orthorhombic Mg₄NiRh (No. 65), -3% biaxial strain in the (010) plane | r²SCAN | density of states within about 0.2 eV of the Fermi level: 0.352 states/eV per atom | energy relative to the unstrained cell: 12.88 meV/atom | mean in-plane stress, positive in tension: -4.363 GPa
CaPd4As3 (P4/mmm) | r²SCAN | plasma frequency: 4.80 eV | rms Fermi velocity: 5.90 ×10⁵ m/s | resistivity times mean free path: 12.8 ×10⁻¹⁶ Ω m² | lowest plasma frequency: 4.53 eV | highest plasma frequency: 4.93 eV | resistivity times mean free path along best axis: 12.3 ×10⁻¹⁶ Ω m²